First-principles data

trigonal Y2Sc4S9 (P-3c1) was studied in r²SCAN, where its hole Frohlich coupling equals 1.41, its hole polaron binding equals 65 meV and its mean longitudinal polar phonon equals 45 meV.
rhombohedral Rb3Bi3UTe8 (R-3m) was studied in r2SCAN+rVV10, where its mean electron effective mass equals 4.80 m_e.
Within r²SCAN, trigonal Ti5Mn4 (P-3m1) is found to have a shear modulus of 53.3 GPa, a Young's modulus of 130 GPa, a Poisson ratio of 0.22, a density of 5.73 g/cm³, a hydrostatic bulk modulus of 78.3 GPa and a universal anisotropy index of 0.11.
Within r2SCAN+rVV10, monoclinic KMgSbTe3 (P2_1/m) is found to have a distance to the next valence band of 0.21 eV.